Simulation summary

Task: estimate the DFT (r2SCAN) result for Ba2AlNbO6 (space group #225).
Answer: Froehlich coupling parameter of the electron polaron 3.12, electron-polaron binding energy Eb 259 meV, conduction-band polaron mass 2.9 m0, hole Fröhlich coupling constant 3.30, hole-polaron binding energy Eb 274 meV and hole effective mass including the polaron correction 3.9 m0

Task: estimate the r2SCAN+rVV10 and r2SCAN result for PdSnS3 (space group #12).
Answer: Froehlich coupling parameter of the electron polaron 0.353, electron-polaron binding energy Eb 10 meV, conduction-band polaron mass 0.45 m0, hole Fröhlich coupling constant 0.620, hole-polaron binding energy Eb 18 meV and hole effective mass including the polaron correction 1.6 m0

Task: estimate the DFT (r2SCAN) result for Ho2O2S (space group #164).
Answer: Froehlich coupling parameter of the electron polaron 1.66, electron-polaron binding energy Eb 99 meV, conduction-band polaron mass 0.89 m0, hole Fröhlich coupling constant 2.34 and hole-polaron binding energy Eb 141 meV

Task: estimate the DFT (r2SCAN) result for La2OS2 (space group #14).
Answer: Froehlich coupling parameter of the electron polaron 3.08, electron-polaron binding energy Eb 139 meV and effective LO phonon energy ħω_LO 43 meV

Task: estimate the DFT (r2SCAN) result for ordered Hf0.5Ti0.5O2 (space group #1).
Answer: Froehlich coupling parameter of the electron polaron 6.98, hole Fröhlich coupling constant 4.49, hole-polaron binding energy Eb 401 meV and effective LO phonon energy ħω_LO 84 meV

Task: estimate the r2SCAN+rVV10 and r2SCAN result for InTe (space group #166).
Answer: Froehlich coupling parameter of the electron polaron 0.321, electron-polaron binding energy Eb 6.5 meV, conduction-band polaron mass 0.27 m0, hole Fröhlich coupling constant 0.385, hole-polaron binding energy Eb 7.9 meV and hole effective mass including the polaron correction 0.21 m0

Task: estimate the DFT (r2SCAN) result for stillwellite-type BaBPO5.
Answer: Froehlich coupling parameter of the electron polaron 2.82, electron-polaron binding energy Eb 162 meV, conduction-band polaron mass 0.88 m0, hole Fröhlich coupling constant 5.82 and effective LO phonon energy ħω_LO 55 meV

Task: estimate the DFT (r2SCAN) result for rock salt ZnO (space group #225).
Answer: Froehlich coupling parameter of the electron polaron 1.12, electron-polaron binding energy Eb 77 meV, conduction-band polaron mass 0.27 m0, hole Fröhlich coupling constant 2.69, hole-polaron binding energy Eb 188 meV and hole effective mass including the polaron correction 1.8 m0

Task: estimate the DFT (r2SCAN) result for YCu3S3 (space group #162).
Answer: Froehlich coupling parameter of the electron polaron 0.939, electron-polaron binding energy Eb 32 meV, conduction-band polaron mass 1.0 m0, hole Fröhlich coupling constant 0.742, hole-polaron binding energy Eb 25 meV and hole effective mass including the polaron correction 0.72 m0

Q: What does r2SCAN+rVV10 and r2SCAN give for Ge7F16 (space group #9)?
A: The Froehlich coupling parameter of the electron polaron is 9.20, the hole Fröhlich coupling constant is 15.0 and the effective LO phonon energy ħω_LO is 40 meV.

Q: What does r2SCAN+rVV10 and r2SCAN give for NbS3-I?
A: The Froehlich coupling parameter of the electron polaron is 0.130, the electron-polaron binding energy Eb is 4.9 meV, the conduction-band polaron mass is 0.54 m0, the hole Fröhlich coupling constant is 0.267, the hole-polaron binding energy Eb is 9.8 meV and the hole effective mass including the polaron correction is 1.6 m0.

Task: estimate the DFT (r2SCAN) result for Ba3(BO3)P (space group #194).
Answer: Froehlich coupling parameter of the electron polaron 2.83, electron-polaron binding energy Eb 110 meV, conduction-band polaron mass 1.9 m0, hole Fröhlich coupling constant 3.37, hole-polaron binding energy Eb 134 meV and effective LO phonon energy ħω_LO 37 meV

Q: What does r2SCAN+rVV10 and r2SCAN give for ordered Cd0.75Zn0.25Te (space group #215)?
A: The Froehlich coupling parameter of the electron polaron is 0.284, the electron-polaron binding energy Eb is 6.1 meV, the conduction-band polaron mass is 0.10 m0, the hole Fröhlich coupling constant is 0.694, the hole-polaron binding energy Eb is 15 meV and the hole effective mass including the polaron correction is 0.72 m0.

Task: estimate the r2SCAN+rVV10 and r2SCAN result for SnPO3F (space group P21/c).
Answer: Froehlich coupling parameter of the electron polaron 3.17, electron-polaron binding energy Eb 145 meV, conduction-band polaron mass 1.3 m0, hole Fröhlich coupling constant 4.81, hole-polaron binding energy Eb 229 meV and effective LO phonon energy ħω_LO 44 meV

Task: estimate the DFT (r2SCAN) result for AgPO4 (space group C2/c).
Answer: Froehlich coupling parameter of the electron polaron 1.96, electron-polaron binding energy Eb 162 meV, hole Fröhlich coupling constant 2.13 and effective LO phonon energy ħω_LO 80 meV

Task: estimate the DFT (r2SCAN) result for BaMgF4 (space group #36).
Answer: Froehlich coupling parameter of the electron polaron 5.05, electron-polaron binding energy Eb 212 meV, conduction-band polaron mass 2.2 m0 and effective LO phonon energy ħω_LO 39 meV

Task: estimate the r2SCAN+rVV10 and r2SCAN result for ordered Bi2Te1.5Se1.5 (space group #160).
Answer: Froehlich coupling parameter of the electron polaron 0.388, electron-polaron binding energy Eb 6.4 meV, conduction-band polaron mass 0.17 m0, hole Fröhlich coupling constant 0.500, hole-polaron binding energy Eb 8.3 meV and hole effective mass including the polaron correction 0.29 m0

Q: What does DFT (r2SCAN) give for CaTe2O5 (space group #14)?
A: The Froehlich coupling parameter of the electron polaron is 3.56, the electron-polaron binding energy Eb is 178 meV, the conduction-band polaron mass is 2.2 m0, the hole Fröhlich coupling constant is 6.65 and the effective LO phonon energy ħω_LO is 47 meV.

Task: estimate the DFT (r2SCAN) result for Na2Zn(SeO4)2·2H2O (space group #2).
Answer: Froehlich coupling parameter of the electron polaron 3.04, electron-polaron binding energy Eb 159 meV, conduction-band polaron mass 0.95 m0, hole Fröhlich coupling constant 7.47 and effective LO phonon energy ħω_LO 50 meV

Task: estimate the DFT (r2SCAN) result for CuAl3P2Se2 (space group P-4m2).
Answer: Froehlich coupling parameter of the electron polaron 0.386, electron-polaron binding energy Eb 19 meV, hole Fröhlich coupling constant 0.566, hole-polaron binding energy Eb 28 meV and effective LO phonon energy ħω_LO 50 meV

Task: estimate the DFT (r2SCAN) result for orthorhombic Y2W3O12.
Answer: Froehlich coupling parameter of the electron polaron 4.71, electron-polaron binding energy Eb 276 meV, hole Fröhlich coupling constant 10.1 and effective LO phonon energy ħω_LO 55 meV

Task: estimate the DFT (r2SCAN) result for Na2PdH4 (space group #139).
Answer: Froehlich coupling parameter of the electron polaron 2.09, electron-polaron binding energy Eb 75 meV, conduction-band polaron mass 0.66 m0, hole Fröhlich coupling constant 5.73 and effective LO phonon energy ħω_LO 35 meV

Q: What does DFT (r2SCAN) give for SrSi(PO4)2 (space group #12)?
A: The Froehlich coupling parameter of the electron polaron is 3.02, the electron-polaron binding energy Eb is 191 meV, the conduction-band polaron mass is 0.96 m0 and the effective LO phonon energy ħω_LO is 61 meV.

Q: What does r2SCAN+rVV10 and r2SCAN give for Ca4BiSbO (space group I4mm)?
A: The Froehlich coupling parameter of the electron polaron is 0.840, the electron-polaron binding energy Eb is 24 meV, the conduction-band polaron mass is 0.28 m0, the hole Fröhlich coupling constant is 0.936, the hole-polaron binding energy Eb is 27 meV and the hole effective mass including the polaron correction is 0.39 m0.